- tetragonal AlCaLa2 (P4mm): MACE-MPA-0 (machine-learned potential) volume of the conventional unit cell (Z = 1) 128.7 Å³
- monoclinic Pr2OCl3 (C2/m): r²SCAN+rVV10 unit-cell volume 588.0 Å³, number of atoms in the cell 24